r2SCAN+rVV10 run on RaSmCdPSe2 (Cmcm) finished: conventional cell volume = 680.2 Å³, number of atoms in the cell = 24
HSEsol run on SrCuSb (P6_3/mmc) finished: conventional cell volume = 152.3 Å³, number of atoms in the cell = 6
vdW-DF-C09 run on α-GeS finished: cell volume (Z = 4) = 163.5 Å³, volume per atom = 20.44 Å³
r2SCAN meta-GGA run on Ba3ZrTi2O9 (P63/mmc) finished: cell volume V (Z = 2) = 419.4 Å³, volume per atom = 13.98 Å³
r2SCAN meta-GGA run on MnCoPt2 (P2/m) finished: cell volume (Z = 2) = 112.7 Å³, volume per atom = 14.09 Å³
DFT (PBE) run on TiW (Cmmm) finished: unit cell volume (4 atoms) = 64.30 Å³
DFT (PBEsol) run on Sc2HfIr2 (P-3m1) finished: conventional cell volume = 96.56 Å³, number of atoms in the cell = 5
r2SCAN+rVV10 run on La4O4Se3 (P-1) finished: cell volume V (Z = 1) = 231.0 Å³
DFT-LDA run on Sc2GaBiO6 (Cm) finished: unit cell volume = 229.8 Å³, number of formula units Z = 2
r2SCAN meta-GGA run on CaIrAl2 (Pnma) finished: volume of the unit cell = 303.8 Å³, number of formula units Z = 4
CHGNet 0.3.0 (machine-learned potential) run on alpha-quartz SiO2 (P3221) finished: cell volume V = 124.4 Å³, number of atoms in the cell = 9
DFT-LDA run on Si2GeC (P6_3mc) finished: unit cell volume (8 atoms) = 117.8 Å³
vdW-DF-cx run on Bi3S4 (C2/m) finished: volume of the unit cell = 356.6 Å³, number of atoms in the cell = 14
r2SCAN meta-GGA run on ScZrRhZn (P4mm) finished: volume of the conventional unit cell = 71.00 Å³, number of atoms in the cell = 4, volume per atom = 17.75 Å³
MS-B86bl run on SrMg2Ag4 (I4/mmm) finished: cell volume V (Z = 2) = 302.7 Å³, volume per atom = 21.62 Å³
PET-OMat-S (machine-learned potential) run on BaAl2Te4 (I422) finished: unit cell volume = 513.3 Å³, number of atoms in the cell = 14